{"formula": "monoclinic Tm2O3", "xc": "r²SCAN", "elastic constant C46 [GPa]": 9.4}
{"formula": "TiSb3(PO4)6", "sg": "R3", "xc": "r²SCAN+U", "elastic constant C11 [GPa]": 109, "elastic constant C12 [GPa]": 17.0, "elastic constant C13 [GPa]": 39.5, "elastic constant C33 [GPa]": 83.8, "elastic constant C44 [GPa]": 54.7, "elastic constant C14 [GPa]": -4.9}
{"formula": "Y4SbAsSe2", "sg": "P2/m", "xc": "r²SCAN+rVV10", "elastic constant C44 [GPa]": 67.1, "elastic constant C55 [GPa]": 65.8, "elastic constant C66 [GPa]": 51.2, "elastic constant C15 [GPa]": -24.1, "elastic constant C25 [GPa]": 22.9, "elastic constant C35 [GPa]": 0.8}
{"formula": "tetragonal Ba2Ag3InBi4", "sg": "#115", "xc": "r²SCAN+rVV10", "elastic constant C11 [GPa]": 61.9, "elastic constant C12 [GPa]": 47.5, "elastic constant C13 [GPa]": 38.1, "elastic constant C33 [GPa]": 66.6, "elastic constant C44 [GPa]": 20.3, "elastic constant C66 [GPa]": 13.0}
{"formula": "rhombohedral Sr8PdN4", "sg": "#166", "xc": "r²SCAN+rVV10", "elastic constant C11 [GPa]": 76.3, "elastic constant C12 [GPa]": 23.8, "elastic constant C13 [GPa]": 12.9, "elastic constant C33 [GPa]": 60.0, "elastic constant C44 [GPa]": 9.0, "elastic constant C14 [GPa]": -2.6}
{"formula": "orthorhombic HfMnFe", "sg": "#74", "xc": "r²SCAN", "elastic constant C11 [GPa]": 206, "elastic constant C12 [GPa]": 44.6, "elastic constant C13 [GPa]": 84.9, "elastic constant C22 [GPa]": 282, "elastic constant C23 [GPa]": 92.2, "elastic constant C33 [GPa]": 243}
{"formula": "tetragonal Mg4Bi2N", "sg": "#139", "xc": "r²SCAN", "elastic constant C11 [GPa]": 89.0, "elastic constant C12 [GPa]": 53.9, "elastic constant C13 [GPa]": 38.9, "elastic constant C33 [GPa]": 100, "elastic constant C44 [GPa]": 12.2, "elastic constant C66 [GPa]": 50.9}
{"formula": "monoclinic La3Ni4Cu2", "sg": "#12", "xc": "r²SCAN", "elastic constant C46 [GPa]": 9.6}